With DFT-PBEsol, we obtain for Zn4CdMgSe4STe [P1] a unit cell volume (Z = 1) of 290.4 Å³ and a volume per atom of 24.20 Å³.
Calculations on KMgLaMoO6 [F-43m] with DFT-PBE yield a unit cell volume (40 atoms) of 501.6 Å³.
With DFT-PBEsol, we obtain for TlInAl2Po4 [P4/mcc] a volume of the conventional unit cell (Z = 2) of 498.4 Å³.
Calculations on ZrCuAs2 [P4/nmm] with DFT-r2SCAN yield a unit cell volume of 135.5 Å³ and a number of formula units Z of 2.
Calculations on UAgTl2Br8 [P2/m] with r2SCAN+U yield a unit cell volume of 466.1 Å³, a number of formula units Z of 1 and a volume per atom of 38.84 Å³.
Calculations on Ga2Ni4TaSc [P-6m2] with DFT-r2SCAN yield a volume of the unit cell (8 atoms) of 110.1 Å³.
Calculations on RhIr2 [I4/mmm] with MACE-MPA-0 (machine-learned potential) yield a unit cell volume (6 atoms) of 85.75 Å³ and a volume per atom of 14.29 Å³.
With MACE-MPA-0 (machine-learned potential), we obtain for Al4Ir2Fe [P4/mmm] a cell volume V of 202.1 Å³ and a number of atoms in the cell of 14.
Calculations on AuNdS2 [R-3m] with r2SCAN+rVV10 yield a unit-cell volume (hexagonal axes, 12 atoms) of 348.2 Å³ and a volume per atom of 29.02 Å³.
Calculations on MgZn4S5 [Imm2] with DFT-r2SCAN yield a unit-cell volume of 403.3 Å³ and a number of formula units Z of 2.
Calculations on Hg3SeTe2 [I-4m2] with Stillinger-Weber (force field) yield a volume of the unit cell of 381.3 Å³ and a number of atoms in the cell of 12.
Calculations on chalcopyrite CdSnAs2 [I-42d] with DFT-HSE06 yield a cell volume V of 452.8 Å³ and a number of formula units Z of 4.
With r2SCAN+rVV10, we obtain for SrLiN [P4_2/mmc] a cell volume of 107.8 Å³ and a number of atoms in the cell of 6.
With r2SCAN+D4, we obtain for C2O2N2S2 [P2_12_12] a unit cell volume of 296.5 Å³ and a number of formula units Z of 2.
Calculations on zincblende MnS with DFT-r2SCAN yield a cell volume V of 170.2 Å³ and a number of atoms in the cell of 8.
With r2SCAN+rVV10, we obtain for MgAg2SiSe4 [I-42m] a cell volume of 397.0 Å³ and a number of formula units Z of 2.